Simulation summary

| Compound | Symmetry | Case | Method | Result |
|---|---|---|---|---|
| dilithium naphthalenedicarboxylate | P2<sub>1</sub>/c, No. 14 | Vac<sub>O</sub>, 4e site (0.1, 0.67, 0.57) | r2SCAN+rVV10 with HSE06 band edges | unpaired electrons (charge +1) 1; unpaired electrons (charge 0) 0.00 |
| SrLaCuAlO<sub>5</sub> | Pbcm, No. 57 | - | DFT-r2SCAN | hole mass (along b) 0.30 m_e; hole mass (along c) 0.55 m_e |
| MnGeO4 | Pmn21 | - | Boltzmann equation in r2SCAN | mean width of the phonons, as a share of their frequency, at 300 K by the Boltzmann equation in r2SCAN 0.78 % |
| SrSnSe2 | Cm | - | r2SCAN+rVV10 | energy above hull 18 meV/atom; cohesive energy 4.12 eV/atom; density 5.14 g/cm³; formation energy with spin-orbit coupling -1.409 eV/atom |